First-principles data

DFT (PBEsol) gives CeFe4Pd11 (space group C2/m) a log10 of the Kondo temperature in K of 4.1, a share of the time for which Ce's 4f shell is empty, in the Kondo model of 49 % and a mean strength of the 4f shell's mixing over the 3 eV below the Fermi level of 378 meV.